Calculations on a Be-on-B substitution in tetragonal NaKCsBP2 in P4/nmm with r2SCAN, against HSE06's band edges yield a dopant acceptor level above the valence-band top of 0.94 eV and a defect's deepest level, from the nearer band edge of 0.94 eV.